* MoTa4Zr (space group #38), +3% equibiaxial strain in (010), other strain components zero: WC computed band gap 0.0 eV